First-principles data

C1 Co2 Ir1 Mg1 [P4/mmm, No. 123] by DFT-r2SCAN => Vzz(Mg) 0.99 ×10²¹ V/m², asymmetry parameter η of the Mg EFG tensor 0.00, magnitude of e²qQ/h at the Mg site 4.77 MHz, highest zero-field quadrupole resonance frequency of the Mg nuclei 1.43 MHz, Vzz(Co) 2.97 ×10²¹ V/m²
B2 K2 S5 [Pnma, No. 62] by r2SCAN+rVV10 => Vzz(K) -1.83 ×10²¹ V/m², asymmetry parameter η of the K EFG tensor 0.39, magnitude of e²qQ/h at the K site 2.66 MHz, highest zero-field quadrupole resonance frequency of the K nuclei 1.36 MHz
LaAgSeS [R-3m] by r2SCAN+rVV10 => Vzz(Ag) -1.73 ×10²¹ V/m², asymmetry parameter η of the Ag EFG tensor 0.00, Vzz(La) 6.45 ×10²¹ V/m², asymmetry parameter η of the La EFG tensor 0.00, magnitude of e²qQ/h at the La site 32.1 MHz, highest zero-field quadrupole resonance frequency of the La nuclei 6.88 MHz
Nb1 Ni12 Ti3 [P4/mmm, No. 123] by DFT-r2SCAN => Vzz(Nb) 2.02 ×10²¹ V/m², asymmetry parameter η of the Nb EFG tensor 0.00, magnitude of e²qQ/h at the Nb site 15.6 MHz, highest zero-field quadrupole resonance frequency of the Nb nuclei 2.61 MHz
Ba1 N2 V1 [Cmce, No. 64] by DFT-r2SCAN => Vzz(Ba) -13.8 ×10²¹ V/m², asymmetry parameter η of the Ba EFG tensor 0.27, magnitude of e²qQ/h at the Ba site 78.7 MHz, highest zero-field quadrupole resonance frequency of the Ba nuclei 39.8 MHz, Vzz(V) -5.99 ×10²¹ V/m², asymmetry parameter η of the V EFG tensor 0.86
CaPd2SnSb [P4/nmm] by DFT-r2SCAN => Vzz(Ca) 0.68 ×10²¹ V/m², asymmetry parameter η of the Ca EFG tensor 0.00, magnitude of e²qQ/h at the Ca site 0.671 MHz, highest zero-field quadrupole resonance frequency of the Ca nuclei 0.144 MHz, Vzz(Sn) -9.97 ×10²¹ V/m², asymmetry parameter η of the Sn EFG tensor 0.00
Mo1 Ru5 [Cm, No. 8] by DFT-r2SCAN => Vzz(Mo) -2.47 ×10²¹ V/m², asymmetry parameter η of the Mo EFG tensor 0.71, magnitude of e²qQ/h at the Mo site 1.32 MHz, highest zero-field quadrupole resonance frequency of the Mo nuclei 0.365 MHz
C1 P2 V6 [C2/m, No. 12] by DFT-r2SCAN => Vzz(C) 0.24 ×10²¹ V/m², asymmetry parameter η of the C EFG tensor 0.22, Vzz(P) 2.10 ×10²¹ V/m², asymmetry parameter η of the P EFG tensor 0.83
Ba1 Ni1 P2 Ti1 [I-4m2, No. 119] by DFT-r2SCAN => Vzz(Ba) -8.75 ×10²¹ V/m², asymmetry parameter η of the Ba EFG tensor 0.00, magnitude of e²qQ/h at the Ba site 49.9 MHz, highest zero-field quadrupole resonance frequency of the Ba nuclei 25.0 MHz, Vzz(Ti) 3.65 ×10²¹ V/m², asymmetry parameter η of the Ti EFG tensor 0.00
Au1 I4 Li1 [P21/c, No. 14] by r2SCAN+rVV10 => Vzz(Li) -0.036 ×10²¹ V/m², asymmetry parameter η of the Li EFG tensor 0.94, magnitude of e²qQ/h at the Li site 0.035 MHz
La6SbP2Te3 [C2/m] by r2SCAN+rVV10 => Vzz(Sb) 2.42 ×10²¹ V/m², asymmetry parameter η of the Sb EFG tensor 0.22, magnitude of e²qQ/h at the Sb site 31.8 MHz, highest zero-field quadrupole resonance frequency of the Sb nuclei 9.45 MHz, Vzz(P) -0.46 ×10²¹ V/m², asymmetry parameter η of the P EFG tensor 0.84
Pt2 Ta1 Ti1 [Cmmm, No. 65] by DFT-r2SCAN => Vzz(Ti) -2.01 ×10²¹ V/m², asymmetry parameter η of the Ti EFG tensor 0.17, magnitude of e²qQ/h at the Ti site 12.0 MHz, highest zero-field quadrupole resonance frequency of the Ti nuclei 2.56 MHz, Vzz(Ta) -7.80 ×10²¹ V/m²